Calculated properties

r2SCAN predicts that Cs6Rb2Au2O (C2/m) has a plasma frequency of 1.76 eV, a rms Fermi velocity of 3.83 ×10⁵ m/s, a resistivity times mean free path of 63.8 ×10⁻¹⁶ Ω m², a lowest plasma frequency of 1.21 eV, a highest plasma frequency of 1.98 eV and a resistivity times mean free path along best axis of 52.7 ×10⁻¹⁶ Ω m².
r2SCAN predicts that the La-Cu-Zn compound LaCuZn (Pnma, #62) has a plasma frequency of 2.85 eV, a rms Fermi velocity of 3.42 ×10⁵ m/s, a resistivity times mean free path of 23.2 ×10⁻¹⁶ Ω m², a lowest plasma frequency of 2.48 eV, a highest plasma frequency of 3.04 eV and a resistivity times mean free path along best axis of 21.0 ×10⁻¹⁶ Ω m².
r2SCAN predicts that the Nb-Mo-Ru compound Nb$_4$MoRu$_3$ (Pmmm, #47) has a plasma frequency of 4.42 eV, a rms Fermi velocity of 3.64 ×10⁵ m/s, a resistivity times mean free path of 10.2 ×10⁻¹⁶ Ω m², a lowest plasma frequency of 3.34 eV, a highest plasma frequency of 4.97 eV and a resistivity times mean free path along best axis of 8.26 ×10⁻¹⁶ Ω m².
r2SCAN gives Y6MnAl2 (P-62m) a plasma frequency of 2.52 eV, a rms Fermi velocity of 3.48 ×10⁵ m/s, a resistivity times mean free path of 29.3 ×10⁻¹⁶ Ω m², a lowest plasma frequency of 1.14 eV, a highest plasma frequency of 4.05 eV and a resistivity times mean free path along best axis of 12.0 ×10⁻¹⁶ Ω m².
r2SCAN+rVV10 gives the Ca-Ni-Zn compound Ca$_2$NiZn (R3m, #160) a plasma frequency of 4.44 eV, a rms Fermi velocity of 5.78 ×10⁵ m/s, a resistivity times mean free path of 15.2 ×10⁻¹⁶ Ω m², a lowest plasma frequency of 4.35 eV, a highest plasma frequency of 4.47 eV and a resistivity times mean free path along best axis of 14.9 ×10⁻¹⁶ Ω m².
r2SCAN+rVV10 gives Co$_2$PtSe$_6$ (cobalt platinum selenide) (C2/m, #12) a plasma frequency of 2.56 eV, a rms Fermi velocity of 3.15 ×10⁵ m/s, a resistivity times mean free path of 26.1 ×10⁻¹⁶ Ω m², a lowest plasma frequency of 1.39 eV, a highest plasma frequency of 3.54 eV and a resistivity times mean free path along best axis of 14.2 ×10⁻¹⁶ Ω m².
r2SCAN predicts that the Ir-In compound IrIn$_6$ (P4/mmm, #123) has a plasma frequency of 6.06 eV, a rms Fermi velocity of 8.85 ×10⁵ m/s, a resistivity times mean free path of 13.4 ×10⁻¹⁶ Ω m², a lowest plasma frequency of 5.23 eV, a highest plasma frequency of 6.43 eV and a resistivity times mean free path along best axis of 12.9 ×10⁻¹⁶ Ω m².
r2SCAN predicts that CaMnCoSi$_2$ (calcium manganese cobalt silicide) (I$\bar{4}$m2, #119) has a plasma frequency of 3.29 eV, a rms Fermi velocity of 4.52 ×10⁵ m/s, a resistivity times mean free path of 21.6 ×10⁻¹⁶ Ω m², a lowest plasma frequency of 3.21 eV, a highest plasma frequency of 3.44 eV and a resistivity times mean free path along best axis of 21.2 ×10⁻¹⁶ Ω m².